Task: estimate the r2SCAN+rVV10 result for Si0.56Al0.22Zr0.22O1.33N0.37 glass (remark: a learned potential made the glass).
Answer: minimum thermal conductivity at 300 K (Cahill-Pohl model) 1.2 W/m·K, high-temperature amorphous limit of thermal conductivity (Cahill–Pohl) 1.5 W/m·K, longitudinal sound velocity 6.57 km s⁻¹ and shear wave velocity 3.70 km s⁻¹

Task: estimate the r2SCAN+rVV10 result for Tl2SiS3 (C2/m).
Answer: convex hull distance ΔE_hull 5 meV per atom, cohesion energy 3.81 eV per atom, density 5.67 g/cm3 and ΔHf (incl. SOC) -0.635 eV per atom
Experiment gives Tl2SiS3 (triclinic, P-1) a density of 5.57 g/cm³ (calculated from lattice parameters, X-ray).

Task: estimate the CAM-B3LYP+SOC result for RbLuTe2 (P6_3/mmc, #194) (remark: without LO-TO splitting).
Answer: highest Γ-point phonon frequency 160 cm⁻¹

Q: What does r2SCAN give for SrAg5 (P6/mmm, #191)?
A: The Sr-4d N(EF) per eV per Sr atom is 0.56 and the Ag-4d N(EF) per eV per Ag atom is 0.049.

Task: estimate the r2SCAN+U result for Sr16AgCo7Te8O48 (P-1, #2).
Answer: B0 136 GPa

Task: estimate the r2SCAN result for Mo3Mn8Ir (P3m1, #156).
Answer: average Mo Bader charge 0.26 e, average Mn Bader charge 0.06 e and average Ir Bader charge -1.25 e

Task: estimate the PBEsol result for In2NbVO8 (P2).
Answer: me* 2.19 m₀

Task: estimate the r2SCAN+rVV10 result for Nb2Se3 (C2/m, #12).
Answer: N(EF) 0.16 per eV per atom